HSE06+D3(BJ) gives C20H10N4O2 (space group P-1) (at 3 GPa) a computed smallest direct gap of 1.729 eV and a hole mass (harmonic mean over directions) of 2.346 m_e.

DFT (PBEsol) predicts that K2PtCl4 (space group P4/mmm) has a computed smallest direct gap of 1.851 eV.